{"formula": "Au₃NbS₃Se", "sg": "R3m", "xc": "DFT-PBEsol", "remark": "doubtful", "unit cell volume (hexagonal axes, Z = 3) [Å³]": 607.9}
{"formula": "YHg", "sg": "Pm3̄m", "xc": "RPBE", "unit cell volume [Å³]": 53.60, "number of atoms in the cell": 2}
{"formula": "LiBaSb", "sg": "P63/mmc", "xc": "DFT (r2SCAN)", "cell volume V (6 atoms) [Å³]": 193.0}
{"formula": "V₅Cr₄Zn", "sg": "P4/mmm", "xc": "DFT-PBEsol", "unit cell volume (Z = 1) [Å³]": 122.2}
{"formula": "Cd3Pb4S3Se4", "sg": "R3m", "xc": "DFT (r2SCAN)", "cell volume (hexagonal axes) [Å³]": 1063, "number of formula units Z": 3, "volume per atom [Å³]": 25.31}
{"formula": "AgBiW₂O₈", "sg": "C2/m", "xc": "hybrid DFT (HSE06)", "cell volume V (48 atoms) [Å³]": 658.6, "volume per atom [Å³]": 13.72}
{"formula": "Fe₂CuNi", "sg": "P4/mmm", "xc": "PET-OMat-S (machine-learned potential)", "unit cell volume (4 atoms) [Å³]": 46.09, "volume per atom [Å³]": 11.52}
{"formula": "VF₂", "sg": "Pbcn", "xc": "r²SCAN+U", "volume of the unit cell (Z = 4) [Å³]": 147.4, "volume per atom [Å³]": 12.28}
{"formula": "Hf₃ZrN₄", "sg": "Pm3̄m", "xc": "PET-OMAD-S (machine-learned potential)", "unit cell volume [Å³]": 91.73, "number of formula units Z": 1}
{"formula": "VRh₄Zn₅", "sg": "Cmmm", "xc": "DFT (r2SCAN)", "conventional cell volume (Z = 2) [Å³]": 267.2}
{"formula": "NaLi₂MgAlS₄", "sg": "P2₁", "xc": "r²SCANh", "volume of the conventional unit cell (Z = 2) [Å³]": 378.5}
{"formula": "Lu₃Ru₂In", "sg": "P4/mmm", "xc": "DFT-PBEsol", "volume of the unit cell [Å³]": 119.3, "number of formula units Z": 1}
{"formula": "HgZn₅S₅Se", "sg": "P3m1", "xc": "DFT-PBEsol", "conventional cell volume (Z = 1) [Å³]": 248.6}
{"formula": "Cs₂CuIrBr₆", "sg": "Fm3̄m", "xc": "r²SCAN+rVV10", "volume of the unit cell [Å³]": 1120, "number of atoms in the cell": 40}
{"formula": "W₃MoN₄", "sg": "Pmn2₁", "xc": "DFT-PBEsol", "unit cell volume [Å³]": 160.4, "number of formula units Z": 2, "volume per atom [Å³]": 10.02}
{"formula": "kyanite (Al₂SiO₅)", "sg": "P1̄", "xc": "SevenNet-l3i5 (machine-learned potential)", "unit cell volume (Z = 4) [Å³]": 303.3}
{"formula": "PtSeS", "sg": "P3m1", "xc": "r²SCAN+rVV10", "volume of the conventional unit cell (Z = 1) [Å³]": 59.43}
{"formula": "HfTi3S6", "sg": "R-3", "xc": "r²SCAN+rVV10", "unit cell volume (hexagonal axes) [Å³]": 546.0, "number of atoms in the cell": 30}
{"formula": "CaPbSn₂Te₂S₂", "sg": "Imma", "xc": "DFT (r2SCAN)", "unit cell volume (32 atoms) [Å³]": 945.6, "volume per atom [Å³]": 29.55}
{"formula": "ZrWS₃Se", "sg": "P3m1", "xc": "rVV10", "unit cell volume (6 atoms) [Å³]": 128.1}
{"formula": "rock-salt RbCl", "sg": "Fm-3m", "xc": "DFT-PBE", "volume of the unit cell [Å³]": 300.2, "number of formula units Z": 4}
{"formula": "Lu3Co2Zn", "sg": "P4/mmm", "xc": "hybrid DFT (HSE06)", "remark": "doubtful", "unit cell volume (Z = 1) [Å³]": 119.8}
{"formula": "Ir4Ge5", "sg": "P21/m", "xc": "DFT (r2SCAN)", "unit-cell volume [Å³]": 286.2, "number of formula units Z": 2}
{"formula": "Al₅Si", "sg": "P6̄2m", "xc": "DFT (r2SCAN)", "volume of the conventional unit cell (6 atoms) [Å³]": 93.56, "volume per atom [Å³]": 15.59}